r²SCAN run on niobium carbide Nb4C3 in Pm-3m finished: volume = 13 Å³/atom
r²SCAN run on Ta-Rh-Zn compound TaRh2Zn in Fm-3m finished: density = 12.87 g/cm³, energy above competing phases = -87 meV/atom, cohesive energy = 5.68 eV/atom, states at Fermi level = 0.67 per eV per atom